Within GGA-PBEsol, Cd$_{2}$Zn$_{4}$STe$_{5}$ [Cm, #8] is found to have a CBM effective mass of 0.08 m_e.
A nitrogen-on-aluminum antisite defect ($\mathrm{N_{Al}}$) in In$_{2}$AlN$_{3}$ [Cmc2$_{1}$, #36] was studied in r2SCAN with HSE06 band edges (remark: further charges may be stable), where its (+1/+2) level relative to the valence band maximum equals 0.88 eV and its (+1/+2) level's depth below the conduction band minimum equals 1.18 eV.